First-principles data

formula	space group	theory	result
NiRuF8	C2/m	DFT (r2SCAN)	unit cell volume (20 atoms) 244.8 Å³; volume per atom 12.24 Å³
Sr	P6_3/mmc	DFT-PBE	unit cell volume 228.3 Å³; number of atoms in the cell 4